Simulation summary

According to HSE06+D3(BJ), neutral interstitial Ga (Ga<sub>i</sub>) in InGa<sub>7</sub>Se<sub>5</sub>S<sub>3</sub> in No. 156 (48-site supercell) has a calculated HOMO-LUMO gap of 0.000 eV.